First-principles data

| compound | space group | method | result |
|---|---|---|---|
| L12 Pd3Cu | - | rev-vdW-DF2 | unit cell volume 57.66 Å³; number of formula units Z 1 |
| trigonal PtCu3Al6 | P3m1 | r²SCAN | unit cell volume 149.8 Å³; number of formula units Z 1 |
| C15 ScAl2 | Fd-3m | PET-OMAD-S (machine-learned potential) | unit cell volume (24 atoms) 426.3 Å³ |
| tetragonal Zr2Ni2Ge | P4/mbm | r²SCAN | unit cell volume 159.4 Å³; number of atoms in the cell 10 |
| BaSrHf2O6 | Fm-3m | GGA-PBE | unit cell volume (40 atoms) 586.7 Å³ |
| tetragonal K2CuCl5 | I4mm | r²SCAN+rVV10 | unit cell volume 417.4 Å³; number of atoms in the cell 16; volume per atom 26.09 Å³ |
| CoZn | P-6m2 | GGA-PBEsol | unit cell volume 23.23 Å³; number of formula units Z 1 |
| trigonal CaB6N6H2 | P3 | r²SCAN+rVV10 | unit cell volume (Z = 1) 164.6 Å³ |
| CsCu2Cl3 | Cmcm | r²SCAN+rVV10 | unit cell volume (24 atoms) 587.0 Å³ |
| Ti3SnC2 MAX phase | - | r²SCAN | unit cell volume (12 atoms) 159.2 Å³; volume per atom 13.27 Å³ |
| monoclinic Y3NiHfN5 | C2/m | r²SCAN | unit cell volume (Z = 4) 506.8 Å³ |
| Sr2ZnSiS5 | P21/c | r²SCAN | unit cell volume 866.2 Å³; number of atoms in the cell 36 |